Simulation summary

We ran HSE on GaVO4 (P2/c) and found that its unit cell volume is 115.3 Å³ and its number of formula units Z is 2.